Calculated properties

According to SevenNet-l3i5 (machine-learned potential), MnFe2Ga (Fm-3m) (remark: not the ground state) has a unit cell volume (Z = 4) of 186.9 Å³.

According to HSEsol, Ca7Bi3O2 (I4/mmm) has a unit cell volume (Z = 2) of 590.7 Å³ and a volume per atom of 24.61 Å³.

According to DFT-PBEsol, Ti8AlSb2 (C2/m) has a unit cell volume of 379.4 Å³ and a number of atoms in the cell of 22.

At the PET-OMAD-S+D3(BJ) (machine-learned potential) level, CuYCl4 (P2/m) shows a unit cell volume (Z = 1) of 132.3 Å³.

At the rMS-RPBEl level, Ta2WMo (Fm-3m) shows a unit cell volume of 265.5 Å³ and a number of formula units Z of 4.

At the DFT-PBE level, CsCl-type TiZn shows a unit cell volume of 31.12 Å³, a number of atoms in the cell of 2 and a volume per atom of 15.56 Å³.

According to DFT-r2SCAN, Hf2CN (P4/nmm) has a unit cell volume (Z = 2) of 95.79 Å³.

At the DFT-r2SCAN level, PdSi6 (R-3m) shows a unit cell volume (hexagonal axes, 126 atoms) of 2437 Å³ and a volume per atom of 19.34 Å³.

According to r2SCAN+U, Ce2TiO5 (Pnma) has a unit cell volume (Z = 4) of 483.2 Å³ and a volume per atom of 15.10 Å³.

According to DFT (LDA), In4GeSb2Te (I-42m) has a unit cell volume of 512.6 Å³, a number of formula units Z of 2 and a volume per atom of 32.04 Å³.

At the r2SCAN+rVV10 level, vacancy-ordered double perovskite K2TiCl6 shows a unit cell volume (36 atoms) of 908.3 Å³.

According to DFT-r2SCAN, TaNbC2 (P4/mmm) has a unit cell volume (4 atoms) of 44.71 Å³ and a volume per atom of 11.18 Å³.

At the PET-OMat-S+D3(BJ) (machine-learned potential) level, RbVBr6 (F-43m) shows a unit cell volume (32 atoms) of 1068 Å³.

At the DFT-r2SCAN level, LiIn2 (Immm) shows a unit cell volume (6 atoms) of 134.0 Å³ and a volume per atom of 22.33 Å³.

According to SevenNet-l3i5 (machine-learned potential), NbAu4 (I4/mmm) has a unit cell volume of 179.6 Å³, a number of formula units Z of 2 and a volume per atom of 17.96 Å³.

At the DFT-r2SCAN level, BaCu2Ga (R-3m) shows a unit cell volume (hexagonal axes) of 269.4 Å³, a number of atoms in the cell of 12 and a volume per atom of 22.45 Å³.

According to optPBE-vdW, BaNi2Sn2O7 (I4/mmm) (remark: not the ground state) has a unit cell volume (Z = 2) of 304.7 Å³.

At the HISS level, In2Ga2AlP5 (I-4m2) shows a unit cell volume of 440.5 Å³ and a number of atoms in the cell of 20.

At the DFT-HSE06 level, Na2PtH4 (P4/mmm) shows a unit cell volume (7 atoms) of 90.09 Å³.

At the DFT (LDA) level, InGaSe2Te (R3m) shows a unit cell volume (hexagonal axes, 15 atoms) of 358.3 Å³.

According to DFT-PBE, Mg2BiBr (R-3m) has a unit cell volume (hexagonal axes, Z = 3) of 341.2 Å³.

According to DFT-PBEsol, TiTaC2 (P-3m1) has a unit cell volume (12 atoms) of 125.4 Å³.

At the r2SCAN+rVV10 level, KNa2AgBr4 (I-4m2) shows a unit cell volume of 438.9 Å³, a number of formula units Z of 2 and a volume per atom of 27.43 Å³.

At the DFT-HSE06 level, K3AsTeS3 (Pnma) shows a unit cell volume of 1060 Å³ and a number of atoms in the cell of 32.

At the DFT-r2SCAN level, CaYSe2 (P4/mmm) shows a unit cell volume of 98.81 Å³ and a number of atoms in the cell of 4.

At the HSE06+D3 level, BaCu2O4 (I4_1/a) shows a unit cell volume (Z = 4) of 358.4 Å³.

According to DFT-PBEsol, Au3Tl2InO6 (C2/m) has a unit cell volume (24 atoms) of 375.9 Å³ and a volume per atom of 15.66 Å³.

At the DFT-HSE06 level, PbIr2S6 (P-31m) shows a unit cell volume of 181.0 Å³, a number of formula units Z of 1 and a volume per atom of 20.11 Å³.

At the r2SCAN+rVV10 level, Heusler Cu2HfAl (Fm-3m) shows a unit cell volume of 231.7 Å³ and a number of formula units Z of 4.

At the DFT-r2SCAN level, Ti3B5C (P-62m) shows a unit cell volume (Z = 1) of 74.88 Å³.

At the DFT-r2SCAN level, Li2Ba2SbBi (P-6m2) shows a unit cell volume (Z = 1) of 196.8 Å³ and a volume per atom of 32.80 Å³.

At the HSEsol level, Zn15Ti16RuO48 (R3) shows a unit cell volume (hexagonal axes) of 2410 Å³ and a number of atoms in the cell of 240.